DFT results

Task: estimate the r²SCAN+rVV10 result for Cu₈Si (Cmcm).
Answer: shear modulus 59 GPa and Young's modulus 160 GPa

Task: estimate the DFT (r2SCAN) result for Ni2IrCu2Zn2 (C2/m).
Answer: shear modulus 63.7 GPa, Young's modulus 171 GPa, Poisson ratio 0.35, density 11.1 g/cm³, hydrostatic bulk modulus 185 GPa and universal anisotropy index 1.8